Computed values

We ran r2SCAN+rVV10 on Na₂AgUSe₄ (P2/m) and found that its plasma frequency is 1.20 eV, its rms Fermi velocity is 1.70 ×10⁵ m/s, its resistivity times mean free path is 65.7 ×10⁻¹⁶ Ω m², its lowest plasma frequency is 0.36 eV, its highest plasma frequency is 1.49 eV and its resistivity times mean free path along best axis is 44.4 ×10⁻¹⁶ Ω m².

We ran r2SCAN on ScIrSn (P-62m) and found that its plasma frequency is 3.19 eV, its rms Fermi velocity is 3.89 ×10⁵ m/s, its resistivity times mean free path is 20.0 ×10⁻¹⁶ Ω m², its lowest plasma frequency is 2.97 eV, its highest plasma frequency is 3.60 eV and its resistivity times mean free path along best axis is 15.5 ×10⁻¹⁶ Ω m².

When YRh2GaGe (I4mm) is calculated with r2SCAN, the plasma frequency is 4.89 eV, the rms Fermi velocity is 6.74 ×10⁵ m/s, the resistivity times mean free path is 14.5 ×10⁻¹⁶ Ω m², the lowest plasma frequency is 4.09 eV, the highest plasma frequency is 6.19 eV and the resistivity times mean free path along best axis is 9.33 ×10⁻¹⁶ Ω m².

When BaPdSb₃ (Cmcm) is calculated with r2SCAN+rVV10, the plasma frequency is 4.37 eV, the rms Fermi velocity is 7.36 ×10⁵ m/s, the resistivity times mean free path is 20.3 ×10⁻¹⁶ Ω m², the lowest plasma frequency is 1.78 eV, the highest plasma frequency is 5.44 eV and the resistivity times mean free path along best axis is 13.3 ×10⁻¹⁶ Ω m².

When Ba₄CaSn₃O₁₂ (Im-3m) is calculated with r2SCAN, the plasma frequency is 1.44 eV, the rms Fermi velocity is 1.54 ×10⁵ m/s, the resistivity times mean free path is 39.1 ×10⁻¹⁶ Ω m² and the spin polarisation of current is -100 %.

We ran r2SCAN on La₂Ni₈RhAl (Cmmm) and found that its plasma frequency is 3.00 eV, its rms Fermi velocity is 2.70 ×10⁵ m/s, its resistivity times mean free path is 16.0 ×10⁻¹⁶ Ω m², its lowest plasma frequency is 2.78 eV, its highest plasma frequency is 3.13 eV and its resistivity times mean free path along best axis is 14.6 ×10⁻¹⁶ Ω m².

When HfTi3Zn2 (P4mm) is calculated with r2SCAN, the plasma frequency is 3.72 eV, the rms Fermi velocity is 3.14 ×10⁵ m/s, the resistivity times mean free path is 12.0 ×10⁻¹⁶ Ω m², the lowest plasma frequency is 3.01 eV, the highest plasma frequency is 4.03 eV and the resistivity times mean free path along best axis is 10.3 ×10⁻¹⁶ Ω m².

When TiNi₂Cu (I4/mmm) is calculated with r2SCAN, the plasma frequency is 4.35 eV, the rms Fermi velocity is 4.48 ×10⁵ m/s, the resistivity times mean free path is 12.3 ×10⁻¹⁶ Ω m², the lowest plasma frequency is 3.96 eV, the highest plasma frequency is 5.04 eV and the resistivity times mean free path along best axis is 9.06 ×10⁻¹⁶ Ω m².

When Sr₂Pd₄GaSi₃ (P-4m2) is calculated with r2SCAN, the plasma frequency is 4.73 eV, the rms Fermi velocity is 5.66 ×10⁵ m/s, the resistivity times mean free path is 12.9 ×10⁻¹⁶ Ω m², the lowest plasma frequency is 3.60 eV, the highest plasma frequency is 5.21 eV and the resistivity times mean free path along best axis is 10.3 ×10⁻¹⁶ Ω m².

When MnPt₅As (P4/mmm) is calculated with r2SCAN, the plasma frequency is 4.89 eV, the rms Fermi velocity is 6.19 ×10⁵ m/s, the resistivity times mean free path is 14.2 ×10⁻¹⁶ Ω m², the lowest plasma frequency is 4.81 eV, the highest plasma frequency is 5.04 eV and the resistivity times mean free path along best axis is 13.9 ×10⁻¹⁶ Ω m².

We ran r2SCAN on ZrTiAu₂Ge₄ (P4mm) and found that its plasma frequency is 3.84 eV, its rms Fermi velocity is 4.96 ×10⁵ m/s, its resistivity times mean free path is 17.3 ×10⁻¹⁶ Ω m², its lowest plasma frequency is 3.56 eV, its highest plasma frequency is 3.97 eV and its resistivity times mean free path along best axis is 16.7 ×10⁻¹⁶ Ω m².

We ran r2SCAN on Ba₅Zn (C2/m) and found that its plasma frequency is 2.01 eV, its rms Fermi velocity is 2.94 ×10⁵ m/s, its resistivity times mean free path is 37.4 ×10⁻¹⁶ Ω m², its lowest plasma frequency is 1.58 eV, its highest plasma frequency is 2.35 eV and its resistivity times mean free path along best axis is 27.9 ×10⁻¹⁶ Ω m².

When Mg₁₅In₄Sn (P4/mmm) is calculated with r2SCAN, the plasma frequency is 6.75 eV, the rms Fermi velocity is 10.2 ×10⁵ m/s, the resistivity times mean free path is 11.5 ×10⁻¹⁶ Ω m², the lowest plasma frequency is 6.22 eV, the highest plasma frequency is 7.00 eV and the resistivity times mean free path along best axis is 10.8 ×10⁻¹⁶ Ω m².

We ran r2SCAN on V₆PtSi (Pm-3) and found that its plasma frequency is 2.60 eV, its rms Fermi velocity is 1.55 ×10⁵ m/s and its resistivity times mean free path is 12.9 ×10⁻¹⁶ Ω m².

When Y₃RuAu₂ (P4/mmm) is calculated with r2SCAN, the plasma frequency is 4.91 eV, the rms Fermi velocity is 6.15 ×10⁵ m/s, the resistivity times mean free path is 13.1 ×10⁻¹⁶ Ω m², the lowest plasma frequency is 4.83 eV, the highest plasma frequency is 5.07 eV and the resistivity times mean free path along best axis is 12.5 ×10⁻¹⁶ Ω m².

When Sr₂ZnBiN (P4/mmm) is calculated with r2SCAN, the plasma frequency is 2.31 eV, the rms Fermi velocity is 5.53 ×10⁵ m/s, the resistivity times mean free path is 56.8 ×10⁻¹⁶ Ω m², the lowest plasma frequency is 1.52 eV, the highest plasma frequency is 3.38 eV and the resistivity times mean free path along best axis is 31.6 ×10⁻¹⁶ Ω m².

When GdPd₂Al₃ (P6/mmm) is calculated with r2SCAN, the plasma frequency is 4.86 eV, the rms Fermi velocity is 6.35 ×10⁵ m/s, the resistivity times mean free path is 14.5 ×10⁻¹⁶ Ω m², the lowest plasma frequency is 4.76 eV, the highest plasma frequency is 5.05 eV and the resistivity times mean free path along best axis is 14.1 ×10⁻¹⁶ Ω m².

We ran r2SCAN+U on GaVO₂ (C2/m) and found that its plasma frequency is 2.03 eV, its rms Fermi velocity is 5.79 ×10⁵ m/s, its resistivity times mean free path is 74.3 ×10⁻¹⁶ Ω m², its lowest plasma frequency is 0.64 eV, its highest plasma frequency is 2.72 eV and its resistivity times mean free path along best axis is 40.4 ×10⁻¹⁶ Ω m².

We ran r2SCAN on MgMn₃Pd₄ (Fmmm) and found that its plasma frequency is 2.92 eV, its rms Fermi velocity is 5.43 ×10⁵ m/s, its resistivity times mean free path is 33.9 ×10⁻¹⁶ Ω m², its lowest plasma frequency is 2.73 eV, its highest plasma frequency is 3.21 eV and its resistivity times mean free path along best axis is 29.7 ×10⁻¹⁶ Ω m².

When Cr₂Zn₂Al₇ (C2/m) is calculated with r2SCAN, the plasma frequency is 2.38 eV, the rms Fermi velocity is 2.93 ×10⁵ m/s, the resistivity times mean free path is 28.2 ×10⁻¹⁶ Ω m², the lowest plasma frequency is 2.16 eV, the highest plasma frequency is 2.60 eV and the resistivity times mean free path along best axis is 24.5 ×10⁻¹⁶ Ω m².

When SrZn₂GeSi (I4mm) is calculated with r2SCAN, the plasma frequency is 3.82 eV, the rms Fermi velocity is 8.59 ×10⁵ m/s, the resistivity times mean free path is 30.0 ×10⁻¹⁶ Ω m², the lowest plasma frequency is 3.04 eV, the highest plasma frequency is 4.16 eV and the resistivity times mean free path along best axis is 26.4 ×10⁻¹⁶ Ω m².

When Sc₃MgAg₄ (P4/mmm) is calculated with r2SCAN, the plasma frequency is 4.79 eV, the rms Fermi velocity is 5.03 ×10⁵ m/s, the resistivity times mean free path is 11.7 ×10⁻¹⁶ Ω m², the lowest plasma frequency is 4.69 eV, the highest plasma frequency is 4.83 eV and the resistivity times mean free path along best axis is 11.5 ×10⁻¹⁶ Ω m².

When SrHfTe₃ (Pnma) is calculated with r2SCAN+rVV10, the plasma frequency is 0.38 eV, the rms Fermi velocity is 2.37 ×10⁵ m/s, the resistivity times mean free path is 896 ×10⁻¹⁶ Ω m², the lowest plasma frequency is 0.20 eV, the highest plasma frequency is 0.49 eV and the resistivity times mean free path along best axis is 571 ×10⁻¹⁶ Ω m².

When BaPt₂Ga (Pmmn) is calculated with r2SCAN, the plasma frequency is 4.18 eV, the rms Fermi velocity is 7.17 ×10⁵ m/s, the resistivity times mean free path is 21.9 ×10⁻¹⁶ Ω m², the lowest plasma frequency is 1.47 eV, the highest plasma frequency is 5.29 eV and the resistivity times mean free path along best axis is 14.8 ×10⁻¹⁶ Ω m².